compound  space group  theory  result
KRh2P2  I4/mmm  DFT-r2SCAN  colour CIELAB (L*) 66; colour CIELAB (a*) 1; colour CIELAB (b*) -11; colour CIELAB (C*) 11
C13H10O4  P-1, No. 2  r2SCAN+rVV10  electron density of states mass 4.7 m_e; effective density of conduction states at 300 K 2.6e+20 per cm³; distance to the next conduction band 0.04 eV; hole mass 2.4 m_e; hole density of states mass 4.4 m_e; effective density of valence states at 300 K 2.3e+20 per cm³
Li2TlBi  Fm-3m  r2SCAN+rVV10  density 7.92 g/cm³; energy above competing phases 10 meV/atom; cohesive energy 2.45 eV/atom
Sc4RhCu2Zn  R-3m  DFT-r2SCAN  field gradient Vzz (Rh) 0.79 ×10²¹ V/m²; field gradient's asymmetry (Rh) 0.00; field gradient Vzz (Cu) -0.05 ×10²¹ V/m²; field gradient's asymmetry (Cu) 0.00; quadrupole coupling size (Cu) 0.250 MHz; highest NQR line (Cu) 0.125 MHz